First-principles data

r²SCAN+rVV10 predicts that In2ZnSeS3 (space group P1, No. 1) (T/K = 300) has a lattice thermal conductivity of 6.4 W/(m K), a kL (no isotope scattering) of 6.5 W/(m K), a κ_lat (grain size 100 nm) of 3.2 W/(m K), a lattice thermal diffusivity αL of 4.1 mm²/s, a CV/V of 1.56 MJ/(m³ K) and a heat-capacity-weighted relative anharmonic linewidth (% of phonon frequency) of 1.3.
r2SCAN gives SnBaTeO6 (space group P312, No. 149) (T/K = 300) a lattice thermal conductivity of 6.7 W/(m K), a kL (no isotope scattering) of 6.8 W/(m K), a κ_lat (grain size 100 nm) of 4.7 W/(m K), a lattice thermal diffusivity αL of 3.4 mm²/s, a CV/V of 1.96 MJ/(m³ K) and a heat-capacity-weighted relative anharmonic linewidth (% of phonon frequency) of 1.0.
r²SCAN+rVV10 gives silicon disulfide (space group P2_1/c, No. 14) (T/K = 600) a lattice thermal conductivity of 2.2 W/(m K), a kL (no isotope scattering) of 2.3 W/(m K), a κ_lat (grain size 100 nm) of 1.9 W/(m K), a lattice thermal diffusivity αL of 1.3 mm²/s, a CV/V of 1.71 MJ/(m³ K) and a heat-capacity-weighted relative anharmonic linewidth (% of phonon frequency) of 2.0.
r2SCAN predicts that MgSrGe2O6 (space group C2/c, No. 15) (T/K = 300) has a lattice thermal conductivity (κl) along [100] of 5.4 W/(m K), a κph ∥ b of 4.5 W/(m K) and a lattice thermal conductivity κl in the c direction of 5.7 W/(m K).
r2SCAN gives CaZnOS (space group Cmc21) (at 600 K) a lattice thermal conductivity (κl) along [100] of 3.8 W/(m K), a κph ∥ b of 3.0 W/(m K) and a lattice thermal conductivity κl in the c direction of 3.1 W/(m K).
r²SCAN+rVV10 predicts that antimony telluroiodide (space group C2/m, No. 12) (T/K = 300) has a lattice thermal conductivity of 1.2 W/(m K), a kL (no isotope scattering) of 1.2 W/(m K), a κ_lat (grain size 100 nm) of 0.98 W/(m K), a lattice thermal diffusivity αL of 1.0 mm²/s, a CV/V of 1.14 MJ/(m³ K) and a heat-capacity-weighted relative anharmonic linewidth (% of phonon frequency) of 2.6.
r2SCAN predicts that CoSi3P3 (space group P2_1, No. 4) (T/K = 600) has a lattice thermal conductivity of 14 W/(m K), a kL (no isotope scattering) of 14 W/(m K), a κ_lat (grain size 100 nm) of 8.2 W/(m K), a lattice thermal diffusivity αL of 5.6 mm²/s, a CV/V of 2.55 MJ/(m³ K) and a heat-capacity-weighted relative anharmonic linewidth (% of phonon frequency) of 0.64.
r2SCAN gives magnesium nitride (space group P6_3/mmc, No. 194) (T/K = 600) a lattice thermal conductivity of 5.7 W/(m K), a kL (no isotope scattering) of 5.7 W/(m K), a κ_lat (grain size 100 nm) of 4.8 W/(m K), a lattice thermal diffusivity αL of 1.9 mm²/s, a CV/V of 3.05 MJ/(m³ K) and a heat-capacity-weighted relative anharmonic linewidth (% of phonon frequency) of 5.5.
r2SCAN gives Gd3GaO6 (space group Cmc21) (at 600 K) a lattice thermal conductivity of 2.7 W/(m K), a kL (no isotope scattering) of 2.7 W/(m K), a κ_lat (grain size 100 nm) of 2.1 W/(m K), a lattice thermal diffusivity αL of 0.94 mm²/s, a CV/V of 2.82 MJ/(m³ K) and a heat-capacity-weighted relative anharmonic linewidth (% of phonon frequency) of 4.4.
r²SCAN+U predicts that MnBiSbO6 (space group P-31c, No. 163) (T/K = 600) has a lattice thermal conductivity (κl) along [100] of 3.2 W/(m K), a κph ∥ b of 3.2 W/(m K) and a lattice thermal conductivity κl in the c direction of 2.5 W/(m K).
r²SCAN+rVV10 gives TlAcI (space group R-3m) (at 300 K) a lattice thermal conductivity of 2.0 W/(m K), a kL (no isotope scattering) of 2.0 W/(m K), a κ_lat (grain size 100 nm) of 1.4 W/(m K), a lattice thermal diffusivity αL of 1.9 mm²/s, a CV/V of 1.03 MJ/(m³ K) and a heat-capacity-weighted relative anharmonic linewidth (% of phonon frequency) of 1.1.
r²SCAN+rVV10 gives Sr2BaAs2 (space group P-3m1, No. 164) (T/K = 600) a lattice thermal conductivity (κl) along [100] of 1.1 W/(m K), a κph ∥ b of 1.1 W/(m K) and a lattice thermal conductivity κl in the c direction of 1.1 W/(m K).
r²SCAN+rVV10 gives InTmBa2Se5 (space group Cmc2_1, No. 36) (T/K = 600) a lattice thermal conductivity of 0.92 W/(m K), a kL (no isotope scattering) of 0.93 W/(m K), a κ_lat (grain size 100 nm) of 0.79 W/(m K), a lattice thermal diffusivity αL of 0.66 mm²/s, a CV/V of 1.40 MJ/(m³ K) and a heat-capacity-weighted relative anharmonic linewidth (% of phonon frequency) of 3.3.
r2SCAN predicts that Pd3Na2O4 (space group Immm, No. 71) (T/K = 600) has a lattice thermal conductivity of 8.8 W/(m K), a kL (no isotope scattering) of 8.9 W/(m K), a κ_lat (grain size 100 nm) of 6.8 W/(m K), a lattice thermal diffusivity αL of 2.7 mm²/s, a CV/V of 3.21 MJ/(m³ K) and a heat-capacity-weighted relative anharmonic linewidth (% of phonon frequency) of 2.4.
r2SCAN predicts that ZnCaPF (space group P4/nmm, No. 129) (T/K = 600) has a lattice thermal conductivity of 2.4 W/(m K), a kL (no isotope scattering) of 2.4 W/(m K), a κ_lat (grain size 100 nm) of 2.0 W/(m K), a lattice thermal diffusivity αL of 0.98 mm²/s, a CV/V of 2.47 MJ/(m³ K) and a heat-capacity-weighted relative anharmonic linewidth (% of phonon frequency) of 5.1.
r2SCAN predicts that SnGa4O7 (space group Pmn2_1, No. 31) (T/K = 600) has a lattice thermal conductivity of 1.8 W/(m K), a kL (no isotope scattering) of 1.9 W/(m K), a κ_lat (grain size 100 nm) of 1.5 W/(m K), a lattice thermal diffusivity αL of 0.71 mm²/s, a CV/V of 2.61 MJ/(m³ K) and a heat-capacity-weighted relative anharmonic linewidth (% of phonon frequency) of 4.4.
r²SCAN+rVV10 predicts that NiBSe3 (space group C2/m, No. 12) (T/K = 300) has a lattice thermal conductivity (κl) along [100] of 52 W/(m K), a κph ∥ b of 46 W/(m K) and a lattice thermal conductivity κl in the c direction of 6.7 W/(m K).
r²SCAN+rVV10 gives Pa2N3Cl (space group C2/m, No. 12) (T/K = 300) a lattice thermal conductivity (κl) along [100] of 1.4 W/(m K), a κph ∥ b of 9.1 W/(m K) and a lattice thermal conductivity κl in the c direction of 7.8 W/(m K).
r²SCAN+U predicts that Fe3BO3F3 (space group P6_3/m, No. 176) (T/K = 300) has a lattice thermal conductivity (κl) along [100] of 3.7 W/(m K), a κph ∥ b of 3.7 W/(m K) and a lattice thermal conductivity κl in the c direction of 7.0 W/(m K).
r2SCAN gives lithium ytterbium tetraphosphate (space group C2/c, No. 15) (T/K = 600) a lattice thermal conductivity of 1.4 W/(m K), a kL (no isotope scattering) of 1.5 W/(m K), a κ_lat (grain size 100 nm) of 1.3 W/(m K), a lattice thermal diffusivity αL of 0.50 mm²/s, a CV/V of 2.89 MJ/(m³ K) and a heat-capacity-weighted relative anharmonic linewidth (% of phonon frequency) of 4.2.
r2SCAN gives GaCu2BSe4 (space group I-4, No. 82) (T/K = 600) a lattice thermal conductivity of 2.5 W/(m K), a kL (no isotope scattering) of 2.5 W/(m K), a κ_lat (grain size 100 nm) of 1.6 W/(m K), a lattice thermal diffusivity αL of 1.2 mm²/s, a CV/V of 2.09 MJ/(m³ K) and a heat-capacity-weighted relative anharmonic linewidth (% of phonon frequency) of 4.5.
r2SCAN gives Ba3Y(BO3)3 (space group R-3) (at 300 K) a lattice thermal conductivity of 1.6 W/(m K), a kL (no isotope scattering) of 1.7 W/(m K), a κ_lat (grain size 100 nm) of 1.3 W/(m K), a lattice thermal diffusivity αL of 0.82 mm²/s, a CV/V of 2.01 MJ/(m³ K) and a heat-capacity-weighted relative anharmonic linewidth (% of phonon frequency) of 3.2.
r2SCAN predicts that BeSiAsP (space group Cc, No. 9) (T/K = 600) has a lattice thermal conductivity of 31 W/(m K), a kL (no isotope scattering) of 31 W/(m K), a κ_lat (grain size 100 nm) of 12 W/(m K), a lattice thermal diffusivity αL of 14 mm²/s, a CV/V of 2.18 MJ/(m³ K) and a heat-capacity-weighted relative anharmonic linewidth (% of phonon frequency) of 0.73.
r2SCAN gives hexagonal praseodymium sesquioxide (T/K = 600) a lattice thermal conductivity (κl) along [100] of 2.6 W/(m K), a κph ∥ b of 2.6 W/(m K) and a lattice thermal conductivity κl in the c direction of 2.5 W/(m K).